Calculated properties

Q: What does r²SCAN+rVV10 give for Cs2PtF5 [P4/mmm]?
A: The average DOS within approximately ±0.2 eV of the Fermi level is 0.061 states/eV per atom.

Task: estimate the PBEsol result for CoNiCu$_{6}$ [R3m].
Answer: average DOS within approximately ±0.2 eV of the Fermi level 0.612 states/eV per atom, spin polarization around the Fermi energy -47.05 % and maximum atom-resolved spin moment 1.627 Bohr magnetons